DFT results

formula; space group; functional; remark; bulk modulus divided by modulus of rigidity; longitudinal elastic wave velocity (vl) [km s⁻¹]; speed of sound (transverse waves) [km s⁻¹]; Debye sound velocity vD [km s⁻¹]; TD [K]; lower limit of lattice thermal conductivity [W/m·K]
Ag₃Mn₃TiS₈; R3̄m; DFT-r2SCAN; metallic, and in good metals electrons carry most of the heat; 5.00; 4.38; 1.74; 1.97; 222; 0.63
V₂Te₃; P2₁/m; DFT-r2SCAN; metallic, and in good metals electrons carry most of the heat; 1.56; 3.77; 2.21; 2.45; 250; 0.53